{"compound": "Cs2RbCeF6", "space_group": "P21/c", "method": "r2SCAN+U shifted to the HSE06 gap", "refractive index at long wavelengths": 1.47, "electronic permittivity": 2.15, "refractive index at 589 nm": 1.48, "birefringence at long wavelengths": 0.003, "birefringence at 589 nm": 0.003, "Abbe number": 77}
{"compound": "Rb2W2O7", "space_group": "Pbam", "method": "r2SCAN shifted to the HSE06 gap", "refractive index at long wavelengths": 2.04, "electronic permittivity": 4.18, "refractive index at 589 nm": 2.11, "birefringence at long wavelengths": 0.126, "birefringence at 589 nm": 0.165, "Abbe number": 20}
{"compound": "orthorhombic C2H5N2Cl", "space_group": "No. 36", "method": "r2SCAN+rVV10 shifted to the HSE06 gap", "refractive index at long wavelengths": 1.64, "electronic permittivity": 2.68, "refractive index at 589 nm": 1.66, "birefringence at long wavelengths": 0.209, "birefringence at 589 nm": 0.221, "Abbe number": 50}
{"compound": "Cs3CaGe2Cl9", "space_group": "P-3m1", "method": "r2SCAN+rVV10 shifted to the HSE06 gap", "refractive index at long wavelengths": 1.95, "electronic permittivity": 3.79, "refractive index at 589 nm": 2.03, "birefringence at long wavelengths": 0.008, "birefringence at 589 nm": 0.012, "Abbe number": 13}
{"compound": "tetragonal RbK2BN2", "space_group": "No. 139", "method": "r2SCAN shifted to the HSE06 gap", "refractive index at long wavelengths": 1.78, "electronic permittivity": 3.18, "refractive index at 589 nm": 1.83, "birefringence at long wavelengths": 0.145, "birefringence at 589 nm": 0.163, "onset of direct absorption at 1 per μm [eV]": 3.55}
{"compound": "orthorhombic KMnAuS2", "space_group": "No. 67", "method": "r2SCAN+rVV10 shifted to the HSE06 gap", "refractive index at long wavelengths": 2.44, "electronic permittivity": 5.94, "refractive index at 589 nm": 2.68, "birefringence at long wavelengths": 0.242, "birefringence at 589 nm": 0.443, "onset of direct absorption at 1 per μm [eV]": 2.59}
{"compound": "SrCdCl4", "space_group": "I41/a", "method": "r2SCAN+rVV10 shifted to the HSE06 gap", "refractive index at long wavelengths": 1.76, "electronic permittivity": 3.10, "refractive index at 589 nm": 1.79, "birefringence at long wavelengths": 0.020, "birefringence at 589 nm": 0.023, "Abbe number": 40}
{"compound": "barylite-2O BaBe2Si2O7", "method": "r2SCAN shifted to the HSE06 gap", "refractive index at long wavelengths": 1.68, "electronic permittivity": 2.81, "refractive index at 589 nm": 1.69, "birefringence at long wavelengths": 0.015, "birefringence at 589 nm": 0.016, "Abbe number": 77, "observed": "BaBe2Si2O7 (barylite): size of the birefringence 0.013 (single crystal); BaBe2Si2O7 (barylite, orthorhombic): refractive index 1.7 (at 589 nm, single value)"}
{"compound": "rhombohedral BiZnO3", "space_group": "No. 146", "method": "r2SCAN shifted to the HSE06 gap", "refractive index at long wavelengths": 2.43, "electronic permittivity": 5.93, "refractive index at 589 nm": 2.93, "birefringence at long wavelengths": 0.089, "birefringence at 589 nm": 0.268, "onset of direct absorption at 1 per μm [eV]": 2.25}
{"compound": "Gd2MnN3", "space_group": "Immm", "method": "r2SCAN shifted to the HSE06 gap", "refractive index at long wavelengths": 3.38, "electronic permittivity": 11.4, "refractive index at 589 nm": 3.55, "birefringence at long wavelengths": 0.687, "birefringence at 589 nm": 0.972, "onset of direct absorption at 1 per μm [eV]": 1.30}
{"compound": "monoclinic K3GaTe3", "space_group": "No. 14", "method": "r2SCAN+rVV10 shifted to the HSE06 gap", "refractive index at long wavelengths": 2.22, "electronic permittivity": 4.93, "refractive index at 589 nm": 2.41, "birefringence at long wavelengths": 0.059, "birefringence at 589 nm": 0.078, "onset of direct absorption at 1 per μm [eV]": 2.61}
{"compound": "orthorhombic BaMg2Bi2", "space_group": "No. 70", "method": "r2SCAN+rVV10 shifted to the HSE06 gap", "refractive index at long wavelengths": 3.31, "electronic permittivity": 11.0, "refractive index at 589 nm": 4.25, "birefringence at long wavelengths": 0.256, "birefringence at 589 nm": 0.623, "onset of direct absorption at 1 per μm [eV]": 1.25}
{"compound": "tetragonal MnGa2Se4", "space_group": "No. 121", "method": "r2SCAN shifted to the HSE06 gap", "refractive index at long wavelengths": 2.54, "electronic permittivity": 6.44, "refractive index at 589 nm": 2.79, "birefringence at long wavelengths": 0.048, "birefringence at 589 nm": 0.045, "onset of direct absorption at 1 per μm [eV]": 2.05}
{"compound": "CaCrSi4O10", "space_group": "P4/ncc", "method": "r2SCAN+U shifted to the HSE06 gap", "refractive index at long wavelengths": 1.61, "electronic permittivity": 2.59, "refractive index at 589 nm": 1.63, "birefringence at long wavelengths": 0.004, "birefringence at 589 nm": 0.006, "Abbe number": 60}
{"compound": "tetragonal CaWO4", "space_group": "No. 141", "method": "r2SCAN shifted to the HSE06 gap", "refractive index at long wavelengths": 1.86, "electronic permittivity": 3.45, "refractive index at 589 nm": 1.89, "birefringence at long wavelengths": 0.083, "birefringence at 589 nm": 0.088, "Abbe number": 41, "observed": "CaWO4 (I41/a): refractive index 1.94 (at 420 nm); CaWO4 (scheelite, I41/a): electronic permittivity 3.75 (along c), size of the birefringence 0.016 (single crystal, at 589 nm)"}
{"compound": "triclinic BaCu(CO3)2", "space_group": "No. 2", "method": "r2SCAN shifted to the HSE06 gap", "refractive index at long wavelengths": 1.69, "electronic permittivity": 2.84, "refractive index at 589 nm": 1.71, "birefringence at long wavelengths": 0.221, "birefringence at 589 nm": 0.246, "Abbe number": 36}